compound, space group, system, method, remark, largest local magnetic moment (spin contribution) [μB]
CoAuNa2O4, Pm, biaxially strained by -1% in the (100) plane, DFT (r2SCAN), -, 1.675
hexagonal CsVCl3, P63/mmc, "(11-20) surface, 14.4 Å film", HSEsol, not the ground state, 2.636
Cr3K2CsTe6, C2/m, ferromagnetic, optPBE-vdW, -, 3.117
FeTiK2O6, P4mm, "neutral point defect Vac_O (next to 1 Fe), simulation box of 40 atoms", DFT (r2SCAN), -, 3.387
BiFe2SbO8, Immm, -, HLE17, -, 4.039
Ba3MnO4, R-3c, -, TASK, -, 4.168
CoBaTe2O8(100) slab, C2/m, film 8.4 angstroms in thickness, DFT (PBEsol), -, 1.788
NiIrO4, I41md, -, HSE12, -, 1.240
NiCu2SrF8, P2/m, -, HISS, not the ground state, 1.823
AlMn2Si(100) slab, I4/mmm, film 3.7 angstroms in thickness, AM05, -, 3.040
CrMnO4, Cmcm, -, mTASK, not the ground state, 4.405
WCrF6, R-3, -, hybrid DFT (HSE06), -, 2.511